Computed values

| formula | space group | case | method | remark | result | experiment |
|---|---|---|---|---|---|---|
| anatase TiO₂ | I4₁/amd | H interstitial (Hᵢ) | DFT-HSE06 | - | donor level (+/0) below Ec 0.00 eV | - |
| Mg₂PtZn₃ | R3̄m | - | DFT-r2SCAN | - | PDOS(EF) of platinum 5d orbitals per eV per atom of Pt 0.19; PDOS(EF) of zinc 3d orbitals per eV per atom of Zn 0.006 | - |
| Mg₄Ir₂InSi | P6̄m2 | - | DFT-r2SCAN | - | ΔHf -0.41 eV per atom | - |
| K₂TlVSe₄ | I4̄2m | at 0.5 GPa | DFT-r2SCAN | without LO-TO splitting | highest optical phonon frequency at Γ 376 1/cm | - |
| La2Ni3PtSi4 | P-4m2 | - | DFT-r2SCAN | - | PDOS(EF) of lanthanum 5d orbitals per eV per atom of La 0.72; PDOS(EF) of lanthanum 4f orbitals per eV per atom of La 0.083; PDOS(EF) of nickel 3d orbitals per eV per atom of Ni 0.56; PDOS(EF) of platinum 5d orbitals per eV per atom of Pt 0.53; PDOS(EF) of silicon 3p orbitals per eV per atom of Si 0.39 | - |
| barite-type CsClO₄ | - | - | DFT-r2SCAN | - | rigidity modulus 5.0 GPa; Young's modulus 13.6 GPa; Poisson's coefficient ν 0.35; ρ 3.32 g/cm^3; bulk modulus (K) 15.1 GPa; universal elastic anisotropy (AU) 1.7 | density = 3.327 g/cm³ (298 K), bulk modulus = 15 GPa |
| InGa2Sb3 | Imm2 | - | DFT-PBEsol | - | Debye temperature derived from elastic moduli 229.4 K | - |
| InTlS2 | I4/mcm | - | DFT-HSE06 | doubtful: it includes the strain energy of another functional's geometry | ΔHf -0.14 eV per atom | - |
| SrLaZn₄ | Imm2 | - | DFT-r2SCAN | - | volume per atom 22.9 Å³/atom | - |
| P42/mnm GeO2(101) on P63mc PbI2(0001) [4H polytype] | - | - | r2SCAN+rVV10 with HSE06 band edges | - | ΔEv (film relative to the substrate) -1.92 eV; ΔEc (film relative to the substrate) -0.366 eV | - |
| PbP₇ | P2₁/c | - | r2SCAN + spin-orbit coupling | - | spin splitting ΔEVB 0.00 meV; spin-splitting parameter α of the valence band 0.00 eV Å; CB spin splitting 0.00 meV; spin-splitting coefficient αCB 0.00 eV Å | - |
| ordered Sn₀.₇₅Ge₀.₂₅O₂ | Immm | Sn vacancy (V(Sn)), site 4f at 0.25 0.5 0 | r2SCAN with HSE06 band edges | - | number of unpaired spins in charge state +1 1; number of unpaired spins in charge state 0 0.00; number of unpaired spins in charge state -1 1; number of unpaired spins in charge state -2 2; number of unpaired spins in charge state -3 1; number of unpaired spins in charge state -4 0.00 | - |
| Na2CdUSe4 | P2/m | - | r2SCAN+rVV10 | - | magnetic moment 0.25 Bohr magnetons per atom | - |
| ordered Ga₂SeTe₁.₅S₀.₅ | P1 | - | DFT-r2SCAN | - | computed band gap 1.23 eV | - |
| C14 HfMn₂ | - | - | revPBE | - | unit-cell edge length a 4.970 Å; c-axis lattice parameter 8.189 Å | a = 5.007, c = 8.237 Å (MgZn2 type (C14)) |
| Hf2CrPt | P4/mmm | - | DFT-r2SCAN | - | Hf atomic magnetic moment μ(Hf) -0.15 μB; Cr atomic magnetic moment μ(Cr) 1.19 μB | - |
| AgCd₂InS₄ | I4̄2m | at 6 GPa | DFT-HSE06 | - | volume per atom 23.1 Å³/atom | - |
| FrAgAu₂S₂ | C2/m | - | r2SCAN+rVV10 | - | zz component of the Fr electric-field-gradient tensor in its principal axis system 13.6 ×10²¹ V/m²; quadrupole asymmetry parameter for francium 0.90; zz component of the Ag electric-field-gradient tensor in its principal axis system -19.5 ×10²¹ V/m²; quadrupole asymmetry parameter for silver 0.13; zz component of the S electric-field-gradient tensor in its principal axis system -4.52 ×10²¹ V/m²; quadrupole asymmetry parameter for sulfur 0.22 | - |
| Zr5Ga2Si | I4/mcm | - | DFT-r2SCAN | - | DOS at EF 0.75 per eV per atom | - |
| SnSO₄(011) slab | P1̄ | top layer Sn, then 2 O, from the bulk band edges | DFT-HSE06 | - | surface electron affinity χ 1.00 eV | - |
| Ca₃Pt₄Zn₇ | C2/m | - | DFT-r2SCAN | - | ΔHf -0.68 eV per atom | - |
| hexagonal WSi2 | P6222 | - | r2SCAN + spin-orbit coupling | The undoped crystal's own electrons and holes change the coefficient by 10 μV/K or more up to 10¹⁹ per cm³ at 300 K, up to 10²⁰ at 600 K and up to 10²⁰ at 900 K, and the second set's often at heavier doping and lower temperature too. Those values, of which some even have their sign reversed, hang on the gap, and on giving electrons and holes the same relaxation time. HSE06 gives these bands a gap of 0.41 eV | undoped a-axis Seebeck coefficient at 300 K -32 μV/K; undoped a-axis Seebeck coefficient at 600 K -36 μV/K; undoped a-axis Seebeck coefficient at 900 K -37 μV/K; Sc (undoped, 300 K) 5 μV/K; Sc (undoped, 600 K) 31 μV/K; Sc (undoped, 900 K) 73 μV/K | - |
| Bi₂Cr₃O₁₂ | C2/c | - | r2SCAN+rVV10 | - | ρ 5.67 g/cm^3; cohesive energy 4.67 eV per atom | - |
| Pd3PtTe | C2/m | - | DFT-r2SCAN | - | volume per atom 16.6 Å³/atom | - |
| SbTe₅(111) slab | P2/m | - | r2SCAN+rVV10 | - | workfunction 4.64 eV | - |
| ZrPd₄As₂ | P4₂/mnm | - | DFT-r2SCAN | - | hyperbolic bandwidth 0.00 eV; mean imaginary part of the interband dielectric function from 800 to 2500 nm 36 | - |
| AgNb3VS8 | R3m | - | r2SCAN+rVV10 | - | V atomic magnetic moment μ(V) 1.02 μB | - |
| Tl₃CaPu₂S₆ | C2/m | - | r2SCAN+rVV10 | - | absolute value of the spin moment μS at the Pu site (SOC included) 4.17 μB | - |
| chursinite (Hg₃AsO₄) | - | - | DFT-r2SCAN | - | B/G 2.44; speed of longitudinal sound waves 2.55 km/s; transverse elastic wave velocity vt 1.31 km/s; mean acoustic wave velocity 1.47 km/s; Debye temperature 169 K; minimum lattice thermal conductivity κ_min 0.43 W/mK | - |
| AlSbO₄ | I4₁md | - | DFT-r2SCAN | - | ε∞ 3.67; ε0 − ε∞ 6.77; RI 1.91; optical birefringence 0.058; below-gap reflectance 0.099; electronic polarizability αe 6.89 Å³ per formula unit | - |
| Rb4BiF | Cmcm | - | r2SCAN+rVV10 | - | effective mass of electrons along the crystallographic c axis 0.15 m0; conduction-band effective mass along a 0.15 m0; me*[010] 0.16 m0 | - |
| B₆P₃AsSb₂ | P3m1 | - | DFT-r2SCAN | - | electron effective mass m* 0.35 m0 | - |